DFT results

## Sr$_2$MgTe$_3$ in P$\bar{3}$m1, P3m1 ordered phase, 17% dissimilar pairs
AM05 results
remark: doubtful: it includes the strain energy of another functional's geometry
total energy with respect to the P$\bar{3}$m1 configuration with 33% unlike-atom pairs: 4.026 meV/atom

## SrY2S3 in P-3m1, P-3m1 order with 17% unlike pairs
MACE-MPA-0 (machine-learned potential) results
total energy with respect to the P$\bar{3}$m1 configuration with 33% unlike-atom pairs: 9.664 meV/atom